First-principles data

compound; symmetry; functional; cell volume V [Å³]; number of atoms in the cell
La5MnPb3; P63/mcm; PBE; 583.9; 18